First-principles data

PBEsol run on LiN2 in P63/mmc finished: phonon-limited resistivity at 300 K along the best direction = 20.79 μΩ cm, ratio of the highest to the lowest resistivity by direction = 9.13, phonon-limited resistivity at 77 K by Ziman's formula = 2.39 μΩ cm, rise of the phonon-limited resistivity with temperature at 300 K = 0.42 % per K, Drude lifetime of the electrons at 300 K = 9.6 fs, plasma energy in PBEsol = 4.15 eV